DFT results

## Bi2BaO4 in C2/m
r2SCAN with the gap of HSE06, with independent particles results
extinction coefficient k of the film at 532 nm: 0.00
refractive index n of the film at 532 nm: 2.04